## R-3c Al2O3(01-12) on R-3c Cr2O3(01-12), fit 2
r2SCAN+rVV10 with HSE06 band edges results
valence offset (film less substrate): -1.33 eV
conduction offset (film less substrate): 2.32 eV

## cubic RbH(110) deposited on orthorhombic InS(101)
r2SCAN+rVV10 with HSE06 band edges results
valence offset (film less substrate): -1.10 eV
conduction offset (film less substrate): 0.915 eV